First-principles data

At the mBEEF level, Y2IrSi (Amm2) shows a volume of the conventional unit cell (8 atoms) of 175.2 Å³.
According to HSE, Ti$_{3}$MoCu$_{2}$ (P4/mmm, #123) has a volume of the conventional unit cell of 89.66 Å³ and a number of formula units Z of 1.
According to r²SCAN, A-type Lu2O3 (P-3m1) has a volume of the conventional unit cell (Z = 1) of 63.39 Å³.
At the r²SCAN level, YAgF$_{4}$ (Pnma, #62) shows a volume of the conventional unit cell (Z = 4) of 312.7 Å³.
According to r²SCAN, Mg$_{2}$Au$_{6}$Ga (P4$_{2}$/mnm, #136) has a volume of the conventional unit cell of 307.6 Å³ and a number of formula units Z of 2.
At the HSE level, Ba3GaAlSn2 (Imm2) shows a volume of the conventional unit cell of 497.3 Å³ and a number of atoms in the cell of 14.
At the GGA-PBEsol level, hexagonal Sc3In (P63/mmc) shows a volume of the conventional unit cell of 178.5 Å³ and a number of atoms in the cell of 8.
At the rMS-RPBEl level, Li$_{2}$InICl$_{2}$ (I-42m, #121) shows a volume of the conventional unit cell (24 atoms) of 698.8 Å³ and a volume per atom of 29.12 Å³.